Computed values

r2SCAN meta-GGA run on Sc3BiLi4S8 (space group R-3m) finished: enthalpy of formation = -1.71 eV/atom
SG4 run on SnTi3C (space group Pm-3m) finished: enthalpy of formation = -0.69 eV/atom
r2SCAN meta-GGA run on AuScS2 (space group R-3m) finished: enthalpy of formation = -1.39 eV/atom
r²SCAN+rVV10 run on InAlAg2O4 (space group C2/m) (remark: doubtful: it includes the strain energy of another functional's geometry) finished: enthalpy of formation = -1.73 eV/atom